When the 237Np Mössbauer spectrum of NaTlNpTe3 [P21/m] is calculated with r2SCAN+rVV10, the δIS (Np, rel. to NpAl2) is 5 mm/s.
When the (100) surface of B19 MoRh [Pmma] (11.0 Å film) is calculated with DFT-PBEsol, the density of electronic states g(E) within roughly 0.2 eV on either side of the Fermi level is 0.896 states/eV per atom.
When cubic Mn(NO3)2 (manganous nitrate) [Pa-3] is calculated with r2SCAN+U, the shear modulus μ is 10.3 GPa, the elastic modulus is 27.9 GPa, the Poisson coefficient is 0.36, the crystallographic density Dx is 2.64 g/cc, the bulk modulus under hydrostatic loading is 33.7 GPa and the universal anisotropy index A^U is 2.5. Measurements on Mn(NO3)2 (phase not stated) find a density of 2.2 g/cm³.
When monoclinic Zn2Ag3F8 [C2/m] is calculated with DFT-r2SCAN, the magnetization is 0.062 T.
When La2YSc [Pmmm] is calculated with DFT-r2SCAN, the shear modulus μ is 19.9 GPa, the elastic modulus is 49.9 GPa, the Poisson coefficient is 0.25, the crystallographic density Dx is 5.19 g/cc, the bulk modulus under hydrostatic loading is 33.4 GPa and the universal anisotropy index A^U is 3.6.
We ran DFT-PBEsol on MnGaGe [P4/nmm] and found that its density of electronic states g(E) within roughly 0.2 eV on either side of the Fermi level is 0.621 states/eV per atom, its spin polarisation in the vicinity of the Fermi level is -57.63 % and its largest local spin magnetic moment μ_spin is 1.715 μB. In experiments on it, the ordered moment is 1.66 μB (Cu2Sb type, for Mn, M(I) site).
When a neutral La-on-Y antisite in LaY2Ga6 [P-31m] (27-atom cell, from the pure elements) is calculated with DFT-PBEsol, the ΔEf is 0.05 eV.
When Pb3Sn3SeS5 [Cm] (+1.5% biaxial strain in the (100) plane) is calculated with DFT-r2SCAN, the volume is 28.1 Å³/atom.
When monoclinic InZnLiSe3 [Cm] is calculated with PBEsol0, the calculated energy gap is 2.86 eV.
When monoclinic Pb2VO8Se2Cl [P21] is calculated with HSE06, corrected for spin-orbit coupling, the calculated Eg (direct) is 2.88 eV.
When double perovskite AgKCs2F6 is calculated with DFT-r2SCAN, the maximum sphere-projected spin moment is 0.96 μB.
We ran DFT-HSE06 on C12H13F3N2O4 [P21] and found that its calculated Eg (direct) is 5.38 eV and its calculated Eg^SOC is 5.38 eV.
When the (112) tetragonal FeLa2BaS5 surface [I4/mcm] (terminated by half a plane of Fe2S2 over S) is calculated with DFT-r2SCAN, the outward shift δz of outer S atoms with respect to mid-slab is -0.21 Å and the outward shift δz of outer Fe atoms with respect to mid-slab is -0.43 Å.
When PbFCl-type PrOCl [P4/nmm] is calculated with DFT-r2SCAN, the vibrational Helmholtz free energy at 50 K is 44 meV atom⁻¹, the vibrational Helmholtz free energy at 100 K is 41 meV atom⁻¹, the vibrational Helmholtz free energy at 200 K is 26 meV atom⁻¹, the vibrational Helmholtz free energy at 298 K is 1 meV atom⁻¹, the vibrational Helmholtz free energy at 600 K is -114 meV atom⁻¹ and the vibrational Helmholtz free energy at 1000 K is -325 meV atom⁻¹.
When a rhombohedral AlF3(10-14)/cubic Ge(110) stack is calculated with r2SCAN+rVV10, the work of separation per unit area is 0.607 J m⁻², the shortest interfacial contact distance is 2.10 Å and the interface dipole Δ is 2.15 eV.
When Y4Al2S [C2/m] is calculated with DFT-r2SCAN, the ħω_p is 2.30 eV, the RMS Fermi velocity is 2.91 ×10⁵ m/s, the λ × ρ0 is 29.7 ×10⁻¹⁶ Ω m², the plasma frequency along the direction where it is lowest is 1.15 eV, the maximum plasma energy ħω_p is 3.41 eV and the resistivity–mean free path product along the best axis is 14.5 ×10⁻¹⁶ Ω m².